DFT results

## Ca2ZnN2 (I4/mmm), C_N
r²SCAN with HSE06 band edges results
zero-phonon line for hole capture in charge state -1: 1.00 eV
Franck–Condon shift for hole capture at charge -1: 0.35 eV
mean energy of the phonons coupled to hole capture by a centre of charge -1: 49 meV
lower-bound estimate of the Huang–Rhys parameter S for hole trapping in charge state -1: 7.2
classical barrier for nonradiative hole capture in charge state -1: 0.30 eV
emission peak energy for radiative hole capture in charge state -1: 0.65 eV

## BaCu2V2O8 (I-42d), at 300 K
DFT (r2SCAN) results
100 × F_cubic/F_harmonic at classical thermal displacements: 15
percentage of the inverse lifetime of heat-carrying phonons due to four-phonon collisions: 9
coherences' conductivity κC as a percentage of total lattice thermal conductivity: 30

## CaMgPtSn (Amm2)
DFT (r2SCAN) results
mean Ca Bader volume: 14.6 Å³
mean Mg Bader volume: 7.8 Å³
mean Pt Bader volume: 35.8 Å³
mean Sn Bader volume: 31.3 Å³

## Si2ON2 (Cmc21), (110) face, SiN-terminated, with O beneath
DFT (r2SCAN) results
occupied surface-state level above the bulk VBM: 0.18 eV
unoccupied surface-state position below the conduction band edge: 1.07 eV
directionally averaged tensile surface stress: -1.2 N/m

## SrLa5Mg6 (Immm)
DFT (r2SCAN) results
remark: metallic, and in good metals electrons carry most of the heat
Pugh's ductility index (B/G): 1.62
longitudinal speed of sound: 3.76 km s⁻¹
sound velocity vT (shear mode): 2.19 km s⁻¹
average elastic wave velocity vm: 2.43 km s⁻¹
Debye characteristic temperature: 227 K
minimum phonon thermal conductivity: 0.45 W/m-K

## Mn (R-3m), +2% biaxial strain parallel to (0001), zero out-of-plane strain
hybrid DFT (HSE06) results
theoretical band-gap energy: 0.00 eV
expt.: unstrained Mn (β, P4132): band gap 0 eV (metallic, no gap)

## FeTi6TaO16 (C2/m)
r²SCAN+U results
K0: 231 GPa

## YPd3Se4 (Pm-3n), (110) surface
DFT (r2SCAN) results
γ_surf: 0.61 J m-2

## CaPtCuGe2 (I-4m2)
DFT (r2SCAN) results
per-atom electron population of the occupied Pt(5d) states: 9.1
barycentre of the filled part of the Pt 5d band referenced to the Fermi energy: -3.82 eV
per-atom electron population of the occupied Cu(3d) states: 9.7
barycentre of the filled part of the Cu 3d band referenced to the Fermi energy: -3.31 eV
per-atom electron population of the occupied Ge(4s) states: 1.5
barycentre of the filled part of the Ge 4s band referenced to the Fermi energy: -9.16 eV

## Ca2Ni7GaP3 (I-4m2)
DFT (r2SCAN) results
shear modulus μ: 59.3 GPa
Young's modulus: 156 GPa
Poisson ratio: 0.32
density ρ: 6.08 g/cm³
bulk modulus −V(∂P/∂V): 140 GPa
universal elastic anisotropy index: 0.95

## Ce3Ni2Sn7 (Cmmm)
DFT (r2SCAN) results
per-atom electron population of the occupied Ce(5d) states: 2.3
barycentre of the filled part of the Ce 5d band referenced to the Fermi energy: -2.47 eV
per-atom electron population of the occupied Ce(4f) states: 1.2
barycentre of the filled part of the Ce 4f band referenced to the Fermi energy: -0.52 eV
per-atom electron population of the occupied Ni(3d) states: 8.9
barycentre of the filled part of the Ni 3d band referenced to the Fermi energy: -2.16 eV

## CoAgCu3 (R3m)
PBEsol+DMFT results
maximum long-time d-shell magnetic moment in the paramagnetic phase: 1.209 Bohr magnetons
largest unscreened (instantaneous) d-shell local moment: 1.737 Bohr magnetons
quasiparticle mass enhancement 1/Z: 3.211